Simulation summary

[HSE06] tetragonal ScPS in P4/nmm, on the lattice of ScAsS (remark: doubtful): lowest optical phonon at the zone centre (negative if imaginary) = -564.0 cm⁻¹
[r2SCAN] hexagonal Co2TiGe in P63/mmc: states at the Fermi level per eV per atom of its element (Co 3d) = 0.40, states at the Fermi level per eV per atom of its element (Ti 3d) = 0.44, states at the Fermi level per eV per atom of its element (Ge 4s) = 0.008, states at the Fermi level per eV per atom of its element (Ge 4p) = 0.16